First-principles data

crystal  space group  theory  result
CaIrMnP2  No. 119  DFT (r2SCAN)  nearest neighbours (P–P) 2.36 Å; nearest neighbours (Ir–P) 2.38 Å; nearest neighbours (Mn–P) 2.38 Å; nearest neighbours (Ca–P) 3.08 Å
Ba2MnPuSe5  No. 36  r2SCAN+rVV10  nearest neighbours (Mn–Se) 2.44 Å; nearest neighbours (Pu–Se) 2.76 Å; nearest neighbours (Ba–Se) 3.20 Å
ZrPd2In2  Pmmn  DFT (r2SCAN)  nearest neighbours (Zr–Pd) 2.74 Å; nearest neighbours (Pd–In) 2.75 Å
Dy2MoO6  No. 15  DFT (r2SCAN)  nearest neighbours (Mo–O) 1.79 Å; nearest neighbours (Dy–O) 2.17 Å